DFT results

| compound | symmetry | method | ρ_calc [g/cm³] | cohesive energy of the solid [eV per atom] | density of states at the Fermi level [per eV per atom] |
|---|---|---|---|---|---|
| Al5Ni2La | Immm | r2SCAN meta-GGA | 4.78 | 4.54 | 0.312 |